DFT results

Q: What does WC give for trigonal WMoNaK<sub>3</sub>O<sub>8</sub> (P3m1) (remark: doubtful: it includes the strain energy of another functional's geometry)?
A: The formation energy referenced to the P-3m1 phases of K<sub>3</sub>NaMo<sub>2</sub>O<sub>8</sub> and K<sub>3</sub>NaW<sub>2</sub>O<sub>8</sub> is 0.125 meV atom⁻¹.